Computed values

RbSbBr4 (Pnna) by r²SCAN+rVV10 -> volume of the unit cell 868.6 Å³, number of formula units Z 4, volume per atom 36.19 Å³
MgCdTeSe (R3m) by r²SCAN -> volume of the unit cell (hexagonal axes) 369.8 Å³, number of atoms in the cell 12